{"formula": "potassium graphite (KC8)", "xc": "r2SCAN", "unit cell volume (Z = 8) [Å³]": 901.4}
{"formula": "awaruite (FeNi3)", "xc": "r2SCAN", "unit cell volume [Å³]": 43.40, "number of formula units Z": 1}
{"formula": "La2Rh3Ni", "sg": "R-3m", "xc": "MACE-MPA-0 (machine-learned potential)", "unit cell volume (hexagonal axes, Z = 3) [Å³]": 333.4, "volume per atom [Å³]": 18.52}
{"formula": "La2CuGe", "sg": "Fm-3m, #225", "xc": "HSE06", "unit cell volume (Z = 4) [Å³]": 410.4}
{"formula": "SnICl", "sg": "Pmn21, #31", "xc": "r2SCAN+rVV10", "unit cell volume [Å³]": 190.3, "number of formula units Z": 2}
{"formula": "Al2PN", "sg": "P-4m2", "xc": "PBE", "unit cell volume (Z = 1) [Å³]": 61.06, "volume per atom [Å³]": 15.27}
{"formula": "hexagonal GeO2", "xc": "WC", "unit cell volume (Z = 3) [Å³]": 119.3, "volume per atom [Å³]": 13.26}
{"formula": "Y2MgCS2", "sg": "P-3m1", "xc": "HSE06", "unit cell volume [Å³]": 111.0, "number of atoms in the cell": 6, "volume per atom [Å³]": 18.50}
{"formula": "Y4ZrCo5", "sg": "P4/mmm", "xc": "r2SCAN", "unit cell volume (Z = 1) [Å³]": 187.6}
{"formula": "Ca3Rh(CN)3", "sg": "P63/m, #176", "xc": "r2SCAN", "unit cell volume [Å³]": 321.4, "number of atoms in the cell": 20}
{"formula": "CoTiTaO6", "sg": "Cmm2, #35", "xc": "r2SCAN+U", "unit cell volume [Å³]": 371.5, "number of formula units Z": 4, "volume per atom [Å³]": 10.32}
{"formula": "Hf2TiSSe5", "sg": "Cm, #8", "xc": "rVV10", "unit cell volume [Å³]": 436.8, "number of atoms in the cell": 18}
{"formula": "GdAgO", "sg": "P4/nmm, #129", "xc": "HISS", "unit cell volume (Z = 2) [Å³]": 116.5, "volume per atom [Å³]": 19.41}
{"formula": "CaF2-type CoSi2", "xc": "r2SCAN", "unit cell volume [Å³]": 150.0, "number of atoms in the cell": 12, "volume per atom [Å³]": 12.50}
{"formula": "CdAl4O7", "sg": "C2/c", "xc": "PET-OMAD-S (machine-learned potential)", "unit cell volume (48 atoms) [Å³]": 587.5, "volume per atom [Å³]": 12.24}
{"formula": "AgAlO2", "sg": "P63/mmc, #194", "xc": "r2SCAN", "unit cell volume [Å³]": 88.08, "number of formula units Z": 2}
{"formula": "AlTaO4", "sg": "C2/m, #12", "xc": "PBE", "unit cell volume (Z = 4) [Å³]": 289.7}
{"formula": "MoFeAl6", "sg": "C2/m", "xc": "SevenNet-l3i5 (machine-learned potential)", "remark": "doubtful: it relaxed to a cell whose proportions differ from the given one's by over 8%", "unit cell volume [Å³]": 233.9, "number of formula units Z": 2}
{"formula": "GaIn3As4", "sg": "P2/m, #10", "xc": "HSE06", "unit cell volume (8 atoms) [Å³]": 177.5}
{"formula": "MgCeCo2P2", "sg": "P-3m1", "xc": "BEEF-vdW", "unit cell volume (6 atoms) [Å³]": 91.13}
{"formula": "Sr3SeTe2", "sg": "P-3m1, #164", "xc": "r2SCAN", "unit cell volume [Å³]": 211.9, "number of atoms in the cell": 6}
{"formula": "Li6AlTa24Se49", "sg": "C2/m", "xc": "r2SCAN+D4", "unit cell volume [Å³]": 3517, "number of atoms in the cell": 160}
{"formula": "delafossite CuGaO2", "xc": "HSE06+D3", "unit cell volume (hexagonal axes, 12 atoms) [Å³]": 128.4}
{"formula": "Zr5Pb3", "sg": "P63/mcm, #193", "xc": "r2SCAN", "unit cell volume [Å³]": 377.9, "number of formula units Z": 2}